Simulation summary

CdZnTe2 in P-4m2
functional: GLLB-SC
conduction-band effective mass: 0.09 m0

InBiCl6 in #149
functional: BEEF-vdW
conduction-band effective mass: 0.97 m0

LiMgIrO4 in #74
functional: DFT-r2SCAN
conduction-band effective mass: 8.30 m0

Ga3O3N in #1
functional: DFT-r2SCAN
conduction-band effective mass: 0.28 m0

C10H8N2O2 in #7
functional: r2SCAN+rVV10
conduction-band effective mass: 7.20 m0

V2O3 in #14
functional: r2SCAN+U
conduction-band effective mass: 11.00 m0

Rb2TiBr5Cl in #107
functional: r2SCAN+rVV10
conduction-band effective mass: 2.60 m0

NaLi3Be2S4 in #8
functional: DFT-PBEsol
remark: doubtful
conduction-band effective mass: 0.79 m0

CsCo4Cl8 in #143
functional: r2SCAN+U+rVV10
conduction-band effective mass: 1.70 m0

AuCl3 in #14, +0.5% biaxial strain in the (001) plane
functional: r2SCAN+D3(BJ)
conduction-band effective mass: 2.00 m0

CsBe4As3 in #123
functional: DFT-r2SCAN
conduction-band effective mass: 0.36 m0

AlGeS in #166
functional: r2SCAN+rVV10
conduction-band effective mass: 0.56 m0

CuHg2InTeS3 in #1
functional: DFT-HSE06
conduction-band effective mass: 0.08 m0

YAgS2 in #109
functional: DFT-r2SCAN
conduction-band effective mass: 0.29 m0

Mg2CdI6 in #12, at 8 GPa
functional: GLLB-SC
conduction-band effective mass: 0.52 m0

Li2PbSnS2Se2 in #5
functional: DFT-PBEsol
conduction-band effective mass: 0.41 m0

C16H6N4O4 in #4
functional: r2SCAN+rVV10
conduction-band effective mass: 3.40 m0

Ca2CrVO7 in #8
functional: r2SCAN+U
conduction-band effective mass: 3.90 m0

Na2Sc2ZrSe6 in #12
functional: r2SCAN+rVV10
conduction-band effective mass: 0.68 m0

Cs2Th(SH)2S2 in #2
functional: r2SCAN+rVV10
conduction-band effective mass: 0.90 m0

Al4CO4 in #36
functional: DFT-HSE06
conduction-band effective mass: 0.39 m0

BiCuOS in #20
functional: DFT-r2SCAN
conduction-band effective mass: 0.34 m0

SrTa2S5O in #8
functional: DFT-HSE06
conduction-band effective mass: 0.93 m0

Li2CuVS3Se in #8
functional: AM05
conduction-band effective mass: 2.04 m0